DFT results

Formula  Space group  Theory  Remark  Result
Nb2IrAl3  P63/mmc  MS-B86bl  -  unit cell volume (Z = 2) 185.8 Å³
SrMg3In2  C2/m  r2SCAN+rVV10  -  unit cell volume 651.6 Å³; number of atoms in the cell 24
PdAu8Zn6  #148  DFT-PBEsol  -  unit cell volume (hexagonal axes, Z = 3) 753.1 Å³; volume per atom 16.74 Å³
Cu2CdSiSe2Te2  #1  DFT-HSE06  -  unit cell volume (8 atoms) 203.0 Å³
Ba4N3F  #221  DFT-r2SCAN  -  unit cell volume (8 atoms) 179.2 Å³; volume per atom 22.40 Å³
kotulskite (PdTe)  -  DFT-r2SCAN  -  unit cell volume 86.92 Å³; number of atoms in the cell 4; volume per atom 21.73 Å³
LaCoPdP2  #129  DFT-r2SCAN  -  unit cell volume (10 atoms) 162.6 Å³
Fe3Co5  #156  PET-OMat-S (machine-learned potential)  -  unit cell volume 85.67 Å³; number of atoms in the cell 8
Cu2GeTe2Se  #44  DFT-r2SCAN  -  unit cell volume 300.4 Å³; number of formula units Z 2
YLu2F9  #164  DFT-PBEsol  doubtful  unit cell volume 167.3 Å³; number of atoms in the cell 12
AlBN2  R3m  PET-MAD-S 1.6 (machine-learned potential)  -  unit cell volume (hexagonal axes) 98.02 Å³; number of formula units Z 3
TeO2  #26  SevenNet-0+D3(BJ) (machine-learned potential)  -  unit cell volume 171.4 Å³; number of formula units Z 4
orthorhombic Sb2Se3  Pnma  PET-OMat-S+D3(BJ) (machine-learned potential)  -  unit cell volume 528.1 Å³; number of atoms in the cell 20
Ga3Al3As5Sb  P3m1  GFN1-xTB (tight binding)  -  unit cell volume 282.9 Å³; number of formula units Z 1; volume per atom 23.57 Å³
CaMgGe  #129  PET-OMat-S (machine-learned potential)  -  unit cell volume (6 atoms) 144.0 Å³
ScRh2NiB  #123  MACE-MPA-0 (machine-learned potential)  -  unit cell volume 66.42 Å³; number of formula units Z 1
LaZrBr2  #160  PBE+D3(BJ)  -  unit cell volume (hexagonal axes, Z = 3) 345.9 Å³; volume per atom 28.82 Å³
KNaO  #129  DFT-PBE  -  unit cell volume (Z = 2) 103.1 Å³
Zn4S2SeTe  #156  Stillinger-Weber (force field)  -  unit cell volume (8 atoms) 183.3 Å³
Cs2CO3  #14  rev-vdW-DF2  -  unit cell volume (24 atoms) 497.5 Å³; volume per atom 20.73 Å³
BiInSb2Te6  #44  PET-OMAD-S (machine-learned potential)  -  unit cell volume (Z = 2) 619.7 Å³
sulvanite-type Cu3NbS4  -  vdW-DF  -  unit cell volume 179.3 Å³; number of formula units Z 1
SrAgAs  P63/mmc  PBE+D3  -  unit cell volume 148.7 Å³; number of atoms in the cell 6
Co4GeSi3  #6  PET-OMat-S (machine-learned potential)  -  unit cell volume (8 atoms) 96.94 Å³; volume per atom 12.12 Å³